{"formula": "PbZrO3", "sg": "Amm2", "case": "+3% shear strain between [100] and [010]", "xc": "r2SCAN meta-GGA", "electron effective mass [mₑ]": 0.36}
{"formula": "crystalline Zr3HfC4 on amorphous ZrO2 with 7 O/nm² between them", "xc": "r2SCAN meta-GGA", "remark": "a learned potential made the glass", "work function of the separated electrode [eV]": 4.979}
{"formula": "triclinic IrV2S6 (iridium vanadium sulfide)", "sg": "P-1, triclinic", "xc": "r²SCAN+rVV10", "dNN(V–S) [Å]": 2.19, "dNN(Ir–S) [Å]": 2.35}
{"formula": "NaZr2(PO4)3", "sg": "R-3c", "experimental value": "density 3.21 g/cm³ (single crystal, directly measured density)", "xc": "r2SCAN meta-GGA", "shear modulus [GPa]": 50.0, "modulus of elasticity in tension [GPa]": 127, "Poisson's ratio σ": 0.28, "mass per unit volume [g/cm3]": 3.17, "bulk modulus of elasticity [GPa]": 89.7, "universal anisotropy index A^U": 0.37}
{"formula": "tetragonal Y2ZrSb3 (yttrium zirconium antimonide)", "sg": "I4/mmm, tetragonal", "xc": "r²SCAN+rVV10", "number of electrons in occupied 4d states per Y atom": 2.1, "number of electrons in occupied 4d states per Zr atom": 2.9, "centre of gravity of the occupied Zr 4d states with respect to the Fermi energy [eV]": -2.70, "number of electrons in occupied 5s states per Sb atom": 1.5, "centre of gravity of the occupied Sb 5s states with respect to the Fermi energy [eV]": -9.78, "number of electrons in occupied 5p states per Sb atom": 3.8}
{"formula": "cubic intermetallic NiIn4", "sg": "Im-3m, cubic", "xc": "MS-B86bl", "remark": "doubtful", "N(E) within ~0.2 eV of EF [states/eV per atom]": 0.532}
{"formula": "CuPt-ordered Ga0.5Al0.5As", "sg": "R3m, rhombohedral", "xc": "r2SCAN meta-GGA", "average phonon frequency of the Ga atoms [cm⁻¹]": 174, "average phonon frequency of the Al atoms [cm⁻¹]": 306, "average phonon frequency of the As atoms [cm⁻¹]": 182}
{"formula": "tetragonal Ga2SnTe (gallium tin telluride)", "sg": "I-42d, tetragonal", "case": "temperature: 300", "xc": "HSE06 hybrid DFT", "BTE-predicted c-direction phonon thermal conductivity κph at 300 K in HSE06 [W/mK]": 7.68}
{"formula": "orthorhombic TmPdGe (thulium palladium germanide)", "sg": "Imm2, orthorhombic", "xc": "r2SCAN meta-GGA", "number of electrons in occupied 5d states per Tm atom": 2.0, "centre of gravity of the occupied Tm 5d states with respect to the Fermi energy [eV]": -2.85, "number of electrons in occupied 4d states per Pd atom": 9.2, "centre of gravity of the occupied Pd 4d states with respect to the Fermi energy [eV]": -3.66, "number of electrons in occupied 4s states per Ge atom": 1.3, "centre of gravity of the occupied Ge 4s states with respect to the Fermi energy [eV]": -9.06}
{"formula": "β-Ag2MoO4(111)/hexagonal InGaO3(0001) stack", "xc": "r²SCAN+rVV10 with HSE06 band edges", "VBO (Ag2MoO4 − InGaO3) [eV]": 1.76, "CBO (Ag2MoO4 − InGaO3) [eV]": 1.96}
{"formula": "rhombohedral intermetallic La2Au6Ga3", "sg": "R-3c, rhombohedral", "xc": "r2SCAN meta-GGA", "DOS at EF [per eV per atom]": 0.51}
{"formula": "cassiterite (SnO2)", "case": "V_Sn", "xc": "HSE06 hybrid DFT", "remark": "v_Sn(-4) may not be converged; v_Sn can rearrange into a lower defect", "total magnetic moment in charge state -4 [μ_B]": 0}
{"formula": "tetragonal AgCu2InF8 (silver copper indium fluoride)", "sg": "I-4, tetragonal", "xc": "r²SCAN+U", "spontaneous magnetization [T]": 0.15}
{"formula": "C14 WBe2", "sg": "P63/mmc", "case": "(10-10) surface, ending in 2 Be over 2 Be and W2Be", "xc": "r2SCAN meta-GGA", "vacuum work function [eV]": 4.9}
{"formula": "YMgO", "sg": "Cmce", "xc": "r2SCAN meta-GGA", "width of the transparency window above the lowest plasmon [eV]": 0.15, "width of the spectral range with hyperbolic behavior [eV]": 1.29, "C*ab": 1, "lightness in CIE L*a*b* colour space": 87.2, "a* (+ red, − green)": 0.00, "CIE 1976 colour parameter b*": 0.0}
{"formula": "triclinic Sc5MoN6 (scandium molybdenum nitride)", "sg": "P-1, triclinic", "xc": "r2SCAN meta-GGA", "atomic volume [Å^3/atom]": 11}
{"formula": "ScFe2Ge2", "sg": "I4/mmm", "xc": "r²SCAN + SOC", "spin-only magnetisation [T]": 0.79}
{"formula": "rhombohedral Cu2CrI6 (copper chromium iodide)", "sg": "R3, rhombohedral", "xc": "rev-vdW-DF2", "net magnetization [Bohr magnetons per atom]": 0.3}
{"formula": "monoclinic Cs4Cu3F10 (cesium copper fluoride)", "sg": "C2, monoclinic", "xc": "r²SCAN and HSE06", "highest infrared-active longitudinal optical mode frequency [cm⁻¹]": 519}
{"formula": "Al(OH)2Cl·2H2O", "sg": "C2/c", "xc": "GW (G0W0@r²SCAN)", "computed bandgap energy [eV]": 9.1}
{"formula": "rhombohedral PbMnIn2I6 (lead manganese indium iodide)", "sg": "R3, rhombohedral", "xc": "r²SCAN+U+rVV10", "electron eff. mass (ab plane) [mₑ]": 0.94, "c-axis electron effective mass [mₑ]": 0.64}
{"formula": "Ca2Ta2O7", "sg": "Cmc21", "xc": "r2SCAN meta-GGA", "energy above hull (E_hull) [meV per atom]": 20, "cohesive energy [eV atom⁻¹]": 6.94, "mass per unit volume [g/cm3]": 6.38, "energy of formation including the spin-orbit interaction [eV atom⁻¹]": -3.305}
{"formula": "trigonal Sc2YAlN4 (scandium yttrium aluminum nitride)", "sg": "P3m1, trigonal", "xc": "DFT (PBEsol)", "lowest optical-branch frequency at the BZ center (negative for an imaginary mode) [cm⁻¹]": 133.8, "ε∞ (isotropic average)": 6.803, "n∞ (orientational average)": 2.608}
{"formula": "trigonal YAgSe2 (yttrium silver selenide)", "sg": "P3m1, trigonal", "experimental value": "YAgSe2 (orthorhombic, AgErSe2 type, P212121): density 5.79 g/cm³ (X-ray density)", "xc": "r²SCAN+rVV10", "shear modulus [GPa]": 11.2, "modulus of elasticity in tension [GPa]": 31.5, "Poisson's ratio σ": 0.41, "mass per unit volume [g/cm3]": 5.67, "bulk modulus of elasticity [GPa]": 60.2, "universal anisotropy index A^U": 6.5}